Formula & Space group & Method & Result \\
\hline
NbV2Sb & Cmcm & DFT (r2SCAN) & unit cell volume 274.1 Å³; number of formula units Z 4 \\
MgNi2Ga & P4/mmm & DFT (r2SCAN) & unit cell volume (Z = 1) 51.28 Å³; volume per atom 12.82 Å³ \\
Bi₂CaO₄ & C2/c & hybrid DFT (HSE06) & volume of the conventional unit cell (112 atoms) 2044 Å³ \\
Cu₂HfRh₂Zn₂Zr & C222 & DFT (r2SCAN) & unit cell volume (16 atoms) 239.6 Å³; volume per atom 14.98 Å³ \\
AgGeSb & P63mc & DFT (r2SCAN) & unit cell volume (6 atoms) 141.0 Å³ \\
LaYNi4Sn2 & P-6m2 & DFT-PBEsol & conventional cell volume (Z = 1) 144.7 Å³ \\
Al₈AuPt₃ & Pm3̄m & LAK & cell volume 211.1 Å³; number of atoms in the cell 12 \\
AsN₄Sr₈ & C2/m & r2SCAN+rVV10 & unit cell volume (Z = 2) 741.0 Å³ \\
Ba2Ag2WTe5 & P1 & DFT (r2SCAN) & volume of the conventional unit cell (60 atoms) 1888 Å³; volume per atom 31.47 Å³ \\
Li₂NiO₈W₂ & P1̄ & r2SCAN+U & cell volume V (13 atoms) 134.0 Å³; volume per atom 10.31 Å³ \\
FeLa₂O₆Ti & P4/mmm & CHGNet 0.3.0 (machine-learned potential) & unit cell volume 124.1 Å³; number of atoms in the cell 10 \\
Mo₃W & Fm3̄m & SG4 & volume of the unit cell 247.4 Å³; number of formula units Z 4; volume per atom 15.46 Å³ \\
RbHO & Cmc21 & MACE-MPA-0 (machine-learned potential) & volume of the conventional unit cell (12 atoms) 202.1 Å³ \\
Al₄B₂FeMo₂ & Pmmn & DFT (r2SCAN) & volume of the conventional unit cell (Z = 2) 216.7 Å³ \\
La2YAlO6 & P3m1 & SevenNet-l3i5 (machine-learned potential) & unit cell volume 140.3 Å³; number of formula units Z 1 \\
BiEuNa₃Sb₂Sr₂ & Amm2 & r2SCAN+rVV10 & unit cell volume (18 atoms) 566.1 Å³ \\
Co₄ScZr & F4̄3m & r2SCAN+rVV10 & unit cell volume 312.5 Å³; number of atoms in the cell 24; volume per atom 13.02 Å³ \\
Ag8Ga & I4/mmm & DFT-PBEsol & cell volume 297.7 Å³; number of formula units Z 2; volume per atom 16.54 Å³ \\
AlNbO2Se2 & Cmmm & PET-OMat-S (machine-learned potential) & conventional cell volume 191.0 Å³; number of formula units Z 2 \\
Fe₂GaNi & F4̄3m & r2SCAN-L & volume of the conventional unit cell (Z = 4) 187.4 Å³ \\
Cu & Fm-3m & DFT-PBEsol & unit cell volume (4 atoms) 45.43 Å³; volume per atom 11.36 Å³ \\
wurtzite GaP & P63mc & hybrid DFT (HSE06) & cell volume V (4 atoms) 81.72 Å³ \\
ordered Bi₂Te₂.₅Se₀.₅ & R3m & GFN1-xTB (tight binding) & unit cell volume (hexagonal axes) 898.2 Å³; number of atoms in the cell 30 \\
Ga2O3 & Pbcn & DFT (r2SCAN) & conventional cell volume 187.7 Å³; number of formula units Z 4 \\